We ran r²SCAN on tin-119 Mössbauer spectra of SnY<sub>2</sub> [P-62m] and found that its ⟨δ⟩ relative to CaSnO<sub>3</sub> or SnO<sub>2</sub> is 1.75 mm/s.
We ran r2SCAN+rVV10 with HSE06 band edges on an O<sub>i</sub> center in Cl<sub>2</sub>O<sub>2</sub>W [Pmc2<sub>1</sub>] (at the chemical potentials of the host's decomposition phases) (remark: further charges may be stable) and found that its formation energy for E<sub>F</sub> in the middle of the band gap is 3.97 eV.
We ran r²SCAN on Ca<sub>3</sub>N<sub>2</sub> [I4/m] and found that its theoretical density is 2.62 g cm⁻³ and its cohesion energy is 3.95 eV per atom. Measurements on Ca3N2 (Ia-3) find a density of 2.63 g/cm³ (given as specific gravity).
We ran r2SCAN with HSE06 band edges on crystalline Ta3Nb on amorphous Al2O3 with 2 O/nm² between them (remark: a learned potential made the glass; doubtful) and found that its p-type Schottky barrier height is 4.323 eV.
When a (111) slab of CZn<sub>3</sub>Zr<sub>3</sub> [Fd-3m] (top layer Zn<sub>3</sub>C, then Zn and, on the other side, top layer Zn, then 3 Zr) is calculated with r²SCAN, the mean specific surface energy is 2.00 J m⁻² and the mean direction-averaged surface stress (tensile positive) is 0.3 N/m.
When Fe<sub>2</sub>Pd<sub>3</sub> [Cmcm] is calculated with r²SCAN, the average interband ε<sub>2</sub> from 800 to 2500 nm is 29.3, the average 700–1350 nm optical absorption per particle volume for a small spherical nanoparticle in water is 5.4 μm² per μm³ and the average 400–700 nm optical absorption per particle volume for a small spherical nanoparticle in water is 12.9 μm² per μm³.
We ran r²SCAN on AgCa<sub>5</sub>Mg<sub>4</sub> [P4/mmm] and found that its bulk elastic modulus is 29 GPa.
We ran r2SCAN + spin-orbit coupling on holes in the valence band of AgIrS<sub>2</sub> [P2<sub>1</sub>/m] (remark: The undoped crystal's own electrons and holes change the coefficient by 10 μV/K or more up to 10¹⁸ per cm³ at 900 K, and the second set's often at heavier doping and lower temperature too. Those values hang on the gap, and on giving electrons and holes the same relaxation time. r2SCAN usually makes a gap too narrow. HSE06 gives these bands a gap of 1.82 eV) and found that its thermopower at 600 K for a doping level of 1e+18 cm⁻³ is 710 uV/K, its thermopower at 600 K for a doping level of 1e+19 cm⁻³ is 512 uV/K, its thermopower at 600 K for a doping level of 1e+20 cm⁻³ is 314 uV/K and its thermopower at 600 K for a doping level of 1e+21 cm⁻³ is 130 uV/K.
We ran BEEF-vdW on ordered HfSSe<sub>0.5</sub>Te<sub>0.5</sub> [P2<sub>1</sub>/m] (lattice parameters set to Pt<sub>2</sub>S<sub>2</sub>SeTe values) and found that its electronic DOS in a window of about ±0.4 eV centered on the Fermi energy is 0.383 states/eV per atom.
We ran r²SCAN on AgAu<sub>2</sub>Zn<sub>3</sub> [Cmmm] and found that its computed band gap with SOC is 0.00 eV.
When CoRuTa [P6<sub>3</sub>/mmc] (at 3 GPa) is calculated with r²SCAN, the lowest zone-centre optic mode frequency (negative when imaginary) is 94.46 cm⁻¹.
We ran r2SCAN + spin-orbit coupling on electrons in CrW3O12 [P1] and found that its thermopower at 900 K for a doping level of 1e+18 cm⁻³ is -834 uV/K, its thermopower at 900 K for a doping level of 1e+19 cm⁻³ is -636 uV/K, its thermopower at 900 K for a doping level of 1e+20 cm⁻³ is -438 uV/K and its thermopower at 900 K for a doping level of 1e+21 cm⁻³ is -238 uV/K.
When AlO<sub>4</sub>RbTi [Pna2<sub>1</sub>] is calculated with r²SCAN, the principal EFG component V<sub>zz</sub> at the Rb site is 4.14 ×10²¹ V/m², the Rb quadrupolar asymmetry parameter η<sub>Q</sub> is 0.12, the modulus of the rubidium nuclear quadrupole coupling e²Qq/h is 13.4 MHz, the position of the highest-frequency peak in the rubidium NQR spectrum is 6.70 MHz, the principal EFG component V<sub>zz</sub> at the Al site is -0.42 ×10²¹ V/m² and the Al quadrupolar asymmetry parameter η<sub>Q</sub> is 0.71.
We ran r²SCAN on In<sub>3</sub>N<sub>2</sub>Y<sub>9</sub> [P-3m1] and found that its N 2p electron count per atom (filled states) is 4.1 and its DOS-weighted average of E − E<sub>F</sub> over occupied N 2p states is -4.20 eV.
When VRh3 [Pm-3m] (+2.4% uniaxial strain along [001]) is calculated with MS1, the electronic DOS in a window of about ±0.2 eV centered on the Fermi energy is 0.498 states/eV per atom, the average Fermi velocity is 5.153 10⁵ m/s, the total energy per atom referenced to zero strain is 10.88 meV per atom and the tension-positive uniaxial stress is 8.542 GPa.
When ordered LiMg<sub>0.5</sub>Hg<sub>0.5</sub>F<sub>3</sub> [R3] is calculated with M06-2X, the computed band gap is 8.6 eV.
When an Au<sub>Pt</sub> center (site 1 of 4) in AgPt<sub>9</sub>V<sub>2</sub> [P4/mmm] (1 in every 18 substituted) is calculated with v2-sregTM, the electronic DOS in a window of about ±0.4 eV centered on the Fermi energy is 0.844 states/eV per atom, the electron spin polarization in an energy window around E<sub>F</sub> is 30.96 % and the largest local magnetic moment (spin contribution) is 0.911 μB.
We ran r²SCAN on a (310) slab of Nb<sub>21</sub>S<sub>8</sub> [I4/m] and found that its surface energy γ is 1.8 J m⁻².
When a (0001) slab of Al<sub>2</sub>ScSi<sub>2</sub> [P-3m1] (12.3 Å slab) is calculated with r²SCAN, the electron work function is 4.2 eV.
We ran r2SCAN+rVV10 with HSE06 band edges on P-3m1 SrMg2Bi2(0001) on Fm-3m PbTe(111), fit 3 and found that its E<sub>v</sub>(SrMg<sub>2</sub>Bi<sub>2</sub>) - E<sub>v</sub>(PbTe) is 0.859 eV and its E<sub>c</sub>(SrMg<sub>2</sub>Bi<sub>2</sub>) - E<sub>c</sub>(PbTe) is 1.04 eV.
We ran strained cells' levels (r2SCAN, without spin-orbit coupling) on wurtsalt ZnZrN2 [P3m1] and found that its deformation potential E<sub>def</sub> of the valence band is 1.2 eV.
When Ag<sub>2</sub>CdSiTe<sub>4</sub> [I-42m] (temperature: 900, bands: hse06, carriers: holes, doping: 19) is calculated with strained cells' levels (r2SCAN, without spin-orbit coupling), the deformation potential E<sub>def</sub> of the valence band is 2.4 eV.
When Se<sub>6</sub>Sn<sub>2</sub>Ti [C2/m] is calculated with rev-vdW-DF2, the electronic DOS in a window of about ±0.2 eV centered on the Fermi energy is 0.341 states/eV per atom.
We ran r²SCAN on C<sub>5</sub>Ca<sub>4</sub>Ni<sub>2</sub>Rh [C2/m] and found that its G is 30.6 GPa, its Young's modulus of elasticity is 82.3 GPa, its Poisson ratio (ν) is 0.34, its theoretical density is 3.81 g cm⁻³, its bulk modulus (K) is 85.3 GPa and its universal anisotropy index (5G_V/G<sub>R</sub> + K<sub>V</sub>/K<sub>R</sub> − 6) is 5.2.